Computed values

DFT-r2SCAN run on Mg₂Si₅O₁₂ (C222, #21) finished: unit cell volume (38 atoms) = 525.9 Å³
PET-MAD-S 1.6 (machine-learned potential) run on CsGeH (P2₁/m, #11) finished: unit cell volume = 168.5 Å³, number of formula units Z = 2
SevenNet-l3i5 (machine-learned potential) run on Zr₂N₂O (C2/m, #12) finished: unit cell volume = 375.8 Å³, number of atoms in the cell = 30
r²SCAN+D3(BJ) run on InGaS2 (C2/m) finished: unit cell volume = 382.2 Å³, number of formula units Z = 4, volume per atom = 23.89 Å³